## AlScZnO4 (space group No. 74)
DFT (r2SCAN) results
rms atomic displacement of zinc per Cartesian direction at 298 K: 0.072 Å
rms atomic displacement of scandium per Cartesian direction at 298 K: 0.065 Å
rms atomic displacement of aluminum per Cartesian direction at 298 K: 0.063 Å
rms atomic displacement of oxygen per Cartesian direction at 298 K: 0.066 Å

## Ti5Si4 (space group P41212)
DFT (r2SCAN) results
rms atomic displacement of titanium per Cartesian direction at 298 K: 0.064 Å
rms atomic displacement of silicon per Cartesian direction at 298 K: 0.066 Å

## In3Pt2 (space group No. 164)
DFT (r2SCAN) results
rms atomic displacement of platinum per Cartesian direction at 298 K: 0.090 Å
rms atomic displacement of indium per Cartesian direction at 298 K: 0.089 Å

## Mg2CuO3 (space group No. 12)
DFT (r2SCAN) results
rms atomic displacement of copper per Cartesian direction at 298 K: 0.067 Å
rms atomic displacement of magnesium per Cartesian direction at 298 K: 0.069 Å
rms atomic displacement of oxygen per Cartesian direction at 298 K: 0.071 Å